DFT results

At the LDA level, NbO2Sc6Ta (#225) shows a unit cell volume of 644.4 Å³, a number of formula units Z of 4 and a volume per atom of 16.11 Å³.